At the r²SCAN level, Sc3PtCu2 (space group No. 164) shows a magnetic moment per formula unit of 0.00 μB.
At the r²SCAN level, V4FeIrSi2 (space group No. 6) shows a net moment of 1.42 μB per formula unit.